Formula; Space group; Method; Result
triclinic C8H16Cl2N2OPtS; P-1; r2SCAN+rVV10; "field gradient Vzz (O) 15.1 ×10²¹ V/m²; field gradient's asymmetry (O) 0.04; quadrupole coupling size (O) 9.34 MHz; highest NQR line (O) 2.80 MHz; field gradient Vzz (S) -7.94 ×10²¹ V/m²; field gradient's asymmetry (S) 0.60"
TlLa2CuS4; Cmcm; r2SCAN+rVV10; "field gradient Vzz (Tl) 5.17 ×10²¹ V/m²; field gradient's asymmetry (Tl) 0.16; field gradient Vzz (La) 1.50 ×10²¹ V/m²; field gradient's asymmetry (La) 0.06; quadrupole coupling size (La) 7.45 MHz; highest NQR line (La) 1.60 MHz"
monoclinic CrLa2NpS6; P21/c; DFT-r2SCAN; "field gradient Vzz (La) -9.34 ×10²¹ V/m²; field gradient's asymmetry (La) 0.29; quadrupole coupling size (La) 46.5 MHz; highest NQR line (La) 9.89 MHz; field gradient Vzz (Cr) 1.61 ×10²¹ V/m²; field gradient's asymmetry (Cr) 0.40"
hexagonal BaO9Si4; P-6c2; DFT-r2SCAN; "field gradient Vzz (Ba) 17.0 ×10²¹ V/m²; field gradient's asymmetry (Ba) 0.00; quadrupole coupling size (Ba) 96.8 MHz; highest NQR line (Ba) 48.4 MHz"
Na2BiF6; P42/mnm; DFT-r2SCAN; "field gradient Vzz (Na) 0.53 ×10²¹ V/m²; field gradient's asymmetry (Na) 0.58; quadrupole coupling size (Na) 1.34 MHz; highest NQR line (Na) 0.709 MHz; field gradient Vzz (Bi) -9.87 ×10²¹ V/m²; field gradient's asymmetry (Bi) 0.88"
monoclinic CrKMgSe3; P21/m; r2SCAN+rVV10; "field gradient Vzz (K) -0.56 ×10²¹ V/m²; field gradient's asymmetry (K) 0.55; quadrupole coupling size (K) 0.810 MHz; highest NQR line (K) 0.425 MHz; field gradient Vzz (Mg) -1.03 ×10²¹ V/m²; field gradient's asymmetry (Mg) 0.74"
orthorhombic LaNO4; Pcca; r2SCAN+rVV10; "field gradient Vzz (La) 9.11 ×10²¹ V/m²; field gradient's asymmetry (La) 0.64; quadrupole coupling size (La) 45.4 MHz; highest NQR line (La) 9.30 MHz; field gradient Vzz (N) 0.92 ×10²¹ V/m²; field gradient's asymmetry (N) 0.52"
monoclinic BiP2RbS6; P21; r2SCAN+rVV10; "field gradient Vzz (Rb) -1.67 ×10²¹ V/m²; field gradient's asymmetry (Rb) 0.45; quadrupole coupling size (Rb) 5.40 MHz; highest NQR line (Rb) 2.79 MHz; field gradient Vzz (Bi) -10.2 ×10²¹ V/m²; field gradient's asymmetry (Bi) 0.93"
PbMnNpO5; P-1; r2SCAN+U; "field gradient Vzz (Pb) -18.9 ×10²¹ V/m²; field gradient's asymmetry (Pb) 0.58; field gradient Vzz (Mn) -3.00 ×10²¹ V/m²; field gradient's asymmetry (Mn) 0.78; quadrupole coupling size (Mn) 24.0 MHz; highest NQR line (Mn) 6.57 MHz"
tetragonal AlNbRu2; P4/mmm; DFT-r2SCAN; "field gradient Vzz (Ru) -4.19 ×10²¹ V/m²; field gradient's asymmetry (Ru) 0.34; quadrupole coupling size (Ru) 46.6 MHz; highest NQR line (Ru) 13.7 MHz; field gradient Vzz (Nb) -0.92 ×10²¹ V/m²; field gradient's asymmetry (Nb) 0.00"
orthorhombic AgBaS4Sn2; Cmcm; r2SCAN+rVV10; "field gradient Vzz (Ag) -5.76 ×10²¹ V/m²; field gradient's asymmetry (Ag) 0.60; field gradient Vzz (Ba) -5.25 ×10²¹ V/m²; field gradient's asymmetry (Ba) 0.78; quadrupole coupling size (Ba) 30.0 MHz; highest NQR line (Ba) 16.4 MHz"
NbCr4Sn; F-43m; DFT-r2SCAN; "field gradient Vzz (Nb) 0.00 ×10²¹ V/m²; field gradient Vzz (Cr) -5.36 ×10²¹ V/m²; field gradient's asymmetry (Cr) 0.00; quadrupole coupling size (Cr) 19.4 MHz; highest NQR line (Cr) 9.72 MHz; field gradient Vzz (Sn) 0.00 ×10²¹ V/m²"
tetragonal Ac2Mn2O3Se2; I4/mmm; DFT-r2SCAN; "field gradient Vzz (Se) 0.36 ×10²¹ V/m²; field gradient's asymmetry (Se) 0.00"
monoclinic Gd2O11Ti4; C2/c; DFT-r2SCAN; "field gradient Vzz (Gd) -8.11 ×10²¹ V/m²; field gradient's asymmetry (Gd) 0.89; quadrupole coupling size (Gd) 249 MHz; highest NQR line (Gd) 140 MHz"
orthorhombic Ca2CuGaIr; Imm2; DFT-r2SCAN; "field gradient Vzz (Ca) -3.46 ×10²¹ V/m²; field gradient's asymmetry (Ca) 0.75; quadrupole coupling size (Ca) 3.41 MHz; highest NQR line (Ca) 0.688 MHz; field gradient Vzz (Cu) -8.48 ×10²¹ V/m²; field gradient's asymmetry (Cu) 0.55"
tetragonal Ru5V4Zn; P4/mmm; DFT-r2SCAN; "field gradient Vzz (Zn) -1.06 ×10²¹ V/m²; field gradient's asymmetry (Zn) 0.00; quadrupole coupling size (Zn) 3.11 MHz; highest NQR line (Zn) 0.934 MHz"
tetragonal Pd6Pt2Zr; P42/mnm; DFT-r2SCAN; "field gradient Vzz (Zr) 3.15 ×10²¹ V/m²; field gradient's asymmetry (Zr) 0.18; quadrupole coupling size (Zr) 13.4 MHz; highest NQR line (Zr) 4.00 MHz"
monoclinic B3NbY; P21/m; DFT-r2SCAN; "field gradient Vzz (Y) -5.30 ×10²¹ V/m²; field gradient's asymmetry (Y) 0.26; field gradient Vzz (Nb) 7.73 ×10²¹ V/m²; field gradient's asymmetry (Nb) 0.23; quadrupole coupling size (Nb) 59.8 MHz; highest NQR line (Nb) 9.93 MHz"
rhombohedral BiLa3Rb4S8; R-3m; r2SCAN+rVV10; "field gradient Vzz (La) 6.54 ×10²¹ V/m²; field gradient's asymmetry (La) 0.05; quadrupole coupling size (La) 32.6 MHz; highest NQR line (La) 6.98 MHz; field gradient Vzz (Bi) -4.83 ×10²¹ V/m²; field gradient's asymmetry (Bi) 0.00"
orthorhombic GeRh2Sr2; Fdd2; DFT-r2SCAN; "field gradient Vzz (Sr) -8.91 ×10²¹ V/m²; field gradient's asymmetry (Sr) 0.75; quadrupole coupling size (Sr) 65.7 MHz; highest NQR line (Sr) 10.4 MHz; field gradient Vzz (Rh) -10.1 ×10²¹ V/m²; field gradient's asymmetry (Rh) 0.18"
tetragonal BCGdNi; P4/nmm; DFT-r2SCAN; "field gradient Vzz (C) -1.78 ×10²¹ V/m²; field gradient's asymmetry (C) 0.00"
orthorhombic Ag2InS4Sn; Pmn21; r2SCAN+rVV10; "field gradient Vzz (Sn) 2.27 ×10²¹ V/m²; field gradient's asymmetry (Sn) 0.09"
orthorhombic Li2MnO6Po; Pnn2; DFT-r2SCAN; "field gradient Vzz (Mn) -2.24 ×10²¹ V/m²; field gradient's asymmetry (Mn) 0.36; quadrupole coupling size (Mn) 17.9 MHz; highest NQR line (Mn) 5.24 MHz; field gradient Vzz (Po) -7.38 ×10²¹ V/m²; field gradient's asymmetry (Po) 0.31"
monoclinic BaO6W2; C2/m; r2SCAN+U; "field gradient Vzz (Ba) -7.47 ×10²¹ V/m²; field gradient's asymmetry (Ba) 0.41; quadrupole coupling size (Ba) 42.6 MHz; highest NQR line (Ba) 21.9 MHz; field gradient Vzz (W) 15.6 ×10²¹ V/m²; field gradient's asymmetry (W) 0.69"
Sn(OH)Br; C2/m; r2SCAN+rVV10; "field gradient Vzz (H) 4.08 ×10²¹ V/m²; field gradient's asymmetry (H) 0.02; quadrupole coupling size (H) 0.282 MHz; highest NQR line (H) 0.213 MHz; field gradient Vzz (Br) -12.5 ×10²¹ V/m²; field gradient's asymmetry (Br) 0.62"
rhombohedral AgNi2O4; R-3m; r2SCAN+U; "field gradient Vzz (Ag) 5.22 ×10²¹ V/m²; field gradient's asymmetry (Ag) 0.00"
tetragonal Ca2CoGa4Ir3; P-4m2; DFT-r2SCAN; "field gradient Vzz (Ca) 0.96 ×10²¹ V/m²; field gradient's asymmetry (Ca) 0.78; quadrupole coupling size (Ca) 0.949 MHz; highest NQR line (Ca) 0.190 MHz; field gradient Vzz (Co) 10.2 ×10²¹ V/m²"
monoclinic KSeSiTe2Tl; C2/m; r2SCAN+rVV10; "field gradient Vzz (K) 1.24 ×10²¹ V/m²; field gradient's asymmetry (K) 0.21; quadrupole coupling size (K) 1.81 MHz; highest NQR line (K) 0.910 MHz; field gradient Vzz (Tl) 17.9 ×10²¹ V/m²; field gradient's asymmetry (Tl) 0.99"
orthorhombic CuGe6Yb2; Amm2; DFT-r2SCAN; "field gradient Vzz (Cu) -2.41 ×10²¹ V/m²; field gradient's asymmetry (Cu) 0.06; quadrupole coupling size (Cu) 12.8 MHz; highest NQR line (Cu) 6.40 MHz"
orthorhombic AcS4SbTl2; Imma; r2SCAN+rVV10; "field gradient Vzz (Ac) -28.1 ×10²¹ V/m²; field gradient's asymmetry (Ac) 0.29; field gradient Vzz (Sb) -2.34 ×10²¹ V/m²; field gradient's asymmetry (Sb) 0.90; quadrupole coupling size (Sb) 30.8 MHz; highest NQR line (Sb) 8.27 MHz"
rhombohedral Fe3Mn2O24P6V; R3; r2SCAN+U; "field gradient Vzz (V) 0.54 ×10²¹ V/m²; field gradient's asymmetry (V) 0.00; quadrupole coupling size (V) 0.684 MHz; highest NQR line (V) 0.147 MHz"
orthorhombic HfN2Nb; Pbcm; DFT-r2SCAN; "field gradient Vzz (Hf) 2.11 ×10²¹ V/m²; field gradient's asymmetry (Hf) 0.29; quadrupole coupling size (Hf) 172 MHz; highest NQR line (Hf) 36.6 MHz; field gradient Vzz (Nb) -1.19 ×10²¹ V/m²; field gradient's asymmetry (Nb) 0.01"